{"compound": "rock-salt ScBi", "space_group": "Fm-3m, no. 225", "method": "r²SCAN+rVV10", "bare intraband plasma frequency ħω_p [eV]": 2.57, "first (lowest) plasmon energy [eV]": 15.37, "solar absorptance of an opaque sample [%]": 53, "fraction of daylight transmitted by a 10-nm-thick film [%]": 25, "mean imaginary dielectric constant ε₂ due to interband transitions at wavelengths of 800 to 2500 nm": 13}
{"compound": "Sc2Hf2Sn2N", "space_group": "I4/mmm", "method": "DFT (r2SCAN)", "bare intraband plasma frequency ħω_p [eV]": 2.85, "unscreened plasma energy (minimum over polarisation directions) [eV]": 2.70, "first (lowest) plasmon energy [eV]": 15.24, "solar absorptance of an opaque sample [%]": 50, "fraction of daylight transmitted by a 10-nm-thick film [%]": 27, "hyperbolic window width [eV]": 0.00}
{"compound": "WC-type NbN", "space_group": "P-6m2, no. 187", "system": "-1% biaxial strain in the (10-10) plane", "method": "hybrid DFT (HSE06)", "density of electronic states g(E) within roughly 0.2 eV on either side of the Fermi level [states/eV per atom]": 0.032}
{"compound": "Cu2InBTe3Se", "space_group": "P1, no. 1", "method": "DFT (PBEsol)", "electron band mass [m₀]": 0.20}
{"compound": "Cr2VS4", "space_group": "Cm, no. 8", "system": "at 300 K", "method": "DFT (r2SCAN)", "phonon frequency at 50% of cumulative κ_lat (grain size 100 nm) [cm^-1]": 97, "phonon frequency at 90% of cumulative κ_lat (grain size 100 nm) [cm^-1]": 180}
{"compound": "MoBr3", "space_group": "P63/mcm, no. 193", "method": "r²SCAN+U+rVV10", "Bader volume averaged over Mo sites [Å^3]": 15.0, "Bader volume averaged over Br sites [Å^3]": 34.7}
{"compound": "C14H14IN3O3S", "space_group": "P-1", "method": "hybrid DFT (HSE06)", "calculated band gap [eV]": 3.60}
{"compound": "cubic perovskite AgNiF3", "method": "PBEsol+U", "maximum atom-resolved spin moment [μB]": 1.741}